Calculated properties

1. MoTe15O48 [R-3]: r2SCANh total magnetic moment per formula unit 0.00 μB
2. Nb4Pd5Sn5 [I-4]: r2SCAN net moment 0.00 μB/formula unit
3. Ca8Cd7As6Se6 [Pm]: r2SCAN+rVV10 magnetic moment per formula unit 0.00 μB
4. MoI2 [Cmce]: rVV10 magnetic moment 0.00 μB per formula unit
5. Cs4ZnSe4 [P21/m]: r2SCAN+rVV10 total magnetic moment per formula unit 0.00 μB
6. Pd4NiPt [P1]: HSE06 (remark: another spin order may be lower) magnetic moment 2.98 μB per formula unit
7. GaSb: r2SCAN magnetic moment per formula unit 0.00 μB
8. NaLaGeI6 [P312]: r2SCAN+rVV10 total spin moment 0.00 μB/formula unit
9. PaPdGa4Sn [P4/mmm]: r2SCAN net magnetic moment 0.00 μB/formula unit
10. PbCr4S8 [F-43m]: r2SCAN (remark: the magnetic order is undecided) magnetic moment 11.71 μB per formula unit
11. TlMnBrCl2 [P4/mmm]: r2SCAN+U+rVV10 magnetic moment 0.00 μB/formula unit
12. K2NiF4-type Sr2RuO4: r2SCAN+rVV10 magnetic moment 0.18 μB/formula unit